{"formula": "orthorhombic Cs2VTe3", "sg": "Cmcm", "xc": "r2SCAN+rVV10", "energy above hull [meV/atom]": 14, "cohesive energy [eV/atom]": 3.27, "density [g/cm³]": 4.75, "formation energy with spin-orbit coupling [eV/atom]": -0.937}
{"formula": "monoclinic LiGeVO5", "sg": "P2_1/m", "xc": "HSE06", "calculated band gap [eV]": 3.86}
{"formula": "chalcopyrite-type zinc silicon phosphide", "case": "interstitial Si", "xc": "HSE06", "transition level above valence band (+2/0) [eV]": 1.12, "transition level below conduction band (+2/0) [eV]": 0.87, "transition level above valence band (0/-1) [eV]": 1.87, "transition level below conduction band (0/-1) [eV]": 0.12}
{"formula": "t-HfO2(100)/cubic germanium telluride (110) junction", "xc": "r2SCAN+rVV10", "work of separation [J/m²]": 0.81, "shortest distance across [Å]": 1.87, "interface dipole [eV]": -1.35}
{"formula": "monoclinic Ba3NiZn3", "sg": "C2/m", "xc": "r²SCAN", "calculated band gap [eV]": 0.00}
{"formula": "orthorhombic Sr4Ir", "sg": "Fdd2", "xc": "r²SCAN", "bulk modulus [GPa]": 17}
{"formula": "Ca3OTe2", "sg": "C2/c", "xc": "r2SCAN+rVV10", "volume [Å³ per atom]": 26.9}
{"formula": "orthorhombic Ti3O3N2", "sg": "Cmcm", "case": "CB electrons", "xc": "HSE06 + spin-orbit coupling", "Seebeck coefficient at 900 K (doping 1e+18 per cm³) [μV/K]": -725, "Seebeck coefficient at 900 K (doping 1e+19 per cm³) [μV/K]": -527, "Seebeck coefficient at 900 K (doping 1e+20 per cm³) [μV/K]": -331, "Seebeck coefficient at 900 K (doping 1e+21 per cm³) [μV/K]": -148}
{"formula": "yavapaiite-type BaTi(PO4)2", "xc": "r²SCAN", "remark": "has imaginary modes", "most imaginary phonon frequency [cm-1]": -17, "highest phonon frequency [cm-1]": 1186}
{"formula": "cubic Cs2LiNF6", "sg": "Fm-3m", "xc": "HSE06", "lowest optical phonon at the zone centre (negative if imaginary) [cm⁻¹]": -433.1}
{"formula": "hexagonal Nb5Ga4", "sg": "P6_3/mcm", "xc": "LDA", "net magnetic moment [μB per atom]": 0.00}
{"formula": "tetragonal ordered KI0.25Cl0.25Br0.5", "sg": "I-4", "xc": "PBEsol", "elastic constant C11 [GPa]": 11.02, "elastic constant C12 [GPa]": 9.83, "elastic constant C13 [GPa]": 9.53, "elastic constant C33 [GPa]": 8.75, "elastic constant C44 [GPa]": 1.97}
{"formula": "tetragonal K3Np2O5F2", "sg": "I4/mmm", "xc": "r²SCAN", "net spin moment (with spin-orbit coupling) [μB per formula unit]": 4.71}
{"formula": "monoclinic C10H12N4O", "sg": "P2/c", "xc": "r2SCAN+rVV10 shifted to the HSE06 gap", "calculated onset above band gap [eV]": 0.05, "onset of direct absorption at 10 per μm [eV]": 2.75, "direct absorption at 589 nm [per μm]": 0.00, "efficiency of an ideal solar cell 0.5 μm thick by direct absorption [%]": 12.5}
{"formula": "tetragonal In4Sn5Bi", "sg": "P4/mmm", "xc": "r²SCAN", "density [g/cm³]": 7.65}
{"formula": "orthorhombic Dy3NS3", "sg": "Pnma", "xc": "r²SCAN", "electrons per atom (filled shells, Dy 5d)": 1.7, "band centre from the valence band top (filled shells, Dy 5d) [eV]": -2.71, "electrons per atom (filled shells, N 2p)": 4.1, "band centre from the valence band top (filled shells, N 2p) [eV]": -1.23, "electrons per atom (filled shells, S 3p)": 4.8, "band centre from the valence band top (filled shells, S 3p) [eV]": -2.24}
{"formula": "orthorhombic K2PdS2", "sg": "Cmc2_1", "xc": "MACE-MPA-0 (machine-learned potential)", "volume [Å³ per atom]": 25.7}
{"formula": "Fe25Si9", "sg": "P-3", "xc": "r²SCAN", "states at the Fermi level [per eV per atom]": 0.58}
{"formula": "C32H36Al2Cl2CrN2S2", "sg": "P-1", "xc": "r2SCAN+rVV10", "other spins edge below the valence band top [eV]": 0.02, "other spins edge above the conduction band bottom [eV]": 0.73}
{"formula": "orthorhombic SrIrGa4", "sg": "Pmma", "xc": "r²SCAN", "states at the Fermi level per eV per atom of its element (Sr 4d)": 0.20, "states at the Fermi level per eV per atom of its element (Ir 5d)": 0.26, "states at the Fermi level per eV per atom of its element (Ga 4s)": 0.031, "states at the Fermi level per eV per atom of its element (Ga 4p)": 0.23}
{"formula": "ScCu4ZnAl2", "sg": "P4/mmm", "xc": "r²SCAN", "bulk modulus [GPa]": 120}
{"formula": "trigonal ordered W0.75Mo0.25Se1.5S0.5", "sg": "P3m1", "case": "holes", "xc": "r2SCAN + spin-orbit coupling", "remark": "The undoped crystal's own electrons and holes change the coefficient by 10 μV/K or more up to 10¹⁸ per cm³ at 600 K and up to 10¹⁹ at 900 K, and the second set's often at heavier doping and lower temperature too. Those values, of which some even have their sign reversed, hang on the gap, and on giving electrons and holes the same relaxation time. r2SCAN usually makes a gap too narrow. HSE06 gives these bands a gap of 0.78 eV", "Seebeck coefficient at 600 K (doping 1e+18 per cm³) [μV/K]": 445, "Seebeck coefficient at 600 K (doping 1e+19 per cm³) [μV/K]": 398, "Seebeck coefficient at 600 K (doping 1e+20 per cm³) [μV/K]": 206, "Seebeck coefficient at 600 K (doping 1e+21 per cm³) [μV/K]": 64}
{"formula": "monoclinic V4Mn5O12", "sg": "C2/c", "xc": "LDA", "net magnetic moment [μB per atom]": 1.36}
{"formula": "ScPt on 6H-SiC(0001)", "xc": "r²SCAN", "interface energy [J/m²]": 1.62}
{"formula": "orthorhombic BaZnS2 (001)", "sg": "Pnma", "case": "S-terminated, with Ba beneath, from the bulk band edges", "xc": "r2SCAN+rVV10", "surface electron affinity [eV]": 3.32}
{"formula": "Ba3Ga10GeO20", "sg": "C2/m", "case": "(100) surface, ending in 2 O over Ba, from the bulk band edges", "xc": "HSE06", "surface ionization energy [eV]": 6.51}
{"formula": "gold/boron arsenide (001)", "xc": "r2SCAN with HSE06 band edges", "remark": "this method failed a lab check: a barrier's change between two contacts on one III–V crystal; this method failed a lab check: a barrier's change between two nitrides or other such compounds on Si or Ge", "electron barrier [eV]": 1.21, "hole barrier [eV]": 0.55}
{"formula": "orthorhombic Ca5Zr3F22", "sg": "P2_12_12", "xc": "r²SCAN", "static dielectric constant": 11.1}
{"formula": "trigonal Ag6Br5F", "sg": "P3m1", "xc": "r2SCAN+rVV10 shifted to the HSE06 gap", "refractive index at 589 nm (across c)": 2.11, "refractive index at 589 nm (along c)": 2.32}
{"formula": "Ca5V3O12Cl apatite", "xc": "r²SCAN", "quadrupole coupling size (Cl) [MHz]": 1.02, "highest NQR line (Cl) [MHz]": 0.508}
{"formula": "tetragonal AgHg2AlS4", "sg": "I-42m", "case": "Hg antisite on the Ag site", "xc": "r2SCAN with HSE06 band edges", "transition level above valence band (+1/0) [eV]": 1.56, "transition level below conduction band (+1/0) [eV]": 0.01}
{"formula": "tetragonal FePd14Al", "sg": "P4/mmm", "xc": "r²SCAN", "mean Bader charge (Fe) [e]": 0.88, "mean Bader charge (Pd) [e]": -0.20, "mean Bader charge (Al) [e]": 1.86}